Computed values

According to r2SCAN+rVV10 with HSE06 band edges, Fm-3m NaI (100)/Ia-3 Sc2O3 (100) has a valence band lineup (NaI measured from Sc2O3) of 0.687 eV and a conduction band lineup (NaI measured from Sc2O3) of -0.530 eV.

At the r2SCAN+rVV10 with HSE06 band edges level, Fm-3m CaTe (100)/P-3m1 SrMg2As2 (0001) shows a valence band lineup (CaTe measured from SrMg2As2) of -0.503 eV and a conduction band lineup (CaTe measured from SrMg2As2) of -0.337 eV.

At the r2SCAN+rVV10 with HSE06 band edges level, C2/c Ta2O5 (111)/R-3m RbLuO2 (10-14) shows a valence band lineup (Ta2O5 measured from RbLuO2) of -1.49 eV and a conduction band lineup (Ta2O5 measured from RbLuO2) of -1.98 eV.

According to r2SCAN+rVV10 with HSE06 band edges, I-42d CdGeAs2 (101)/I-42m Cu2HgSiTe4 (001) has a valence band lineup (CdGeAs2 measured from Cu2HgSiTe4) of -0.18 eV and a conduction band lineup (CdGeAs2 measured from Cu2HgSiTe4) of -0.42 eV.

At the r2SCAN+rVV10 with HSE06 band edges level, Pnma CaH2 (001)/Pm-3m CsBr (110) shows a valence band lineup (CaH2 measured from CsBr) of 1.72 eV and a conduction band lineup (CaH2 measured from CsBr) of 0.279 eV.

At the r2SCAN+rVV10 with HSE06 band edges level, P-42_1m BaTe3 (001)/I-42d CaGeN2 (001) shows a valence band lineup (BaTe3 measured from CaGeN2) of 0.09 eV and a conduction band lineup (BaTe3 measured from CaGeN2) of -2.54 eV.

At the r2SCAN+rVV10 with HSE06 band edges level, F-43m BAs (100)/Pnnm CaBr2 (100) shows a valence band lineup (BAs measured from CaBr2) of 2.91 eV and a conduction band lineup (BAs measured from CaBr2) of -1.22 eV.

At the r2SCAN+rVV10 with HSE06 band edges level, Fm-3m PbS (100)/I4/mmm Ba2ZnN2 (001) shows a valence band lineup (PbS measured from Ba2ZnN2) of 0.548 eV and a conduction band lineup (PbS measured from Ba2ZnN2) of -0.192 eV.